Computed values

Mn2AuGa (space group P4/mmm) by DFT (r2SCAN) -> per-atom electron population of the occupied Ga(4p) states 2.8, EF-referenced center of mass of the occupied Ga 4p partial DOS -3.64 eV
RuIr3Ga4 (space group I4/mmm) by DFT (r2SCAN) -> per-atom electron population of the occupied Ga(4p) states 2.1, EF-referenced center of mass of the occupied Ga 4p partial DOS -5.10 eV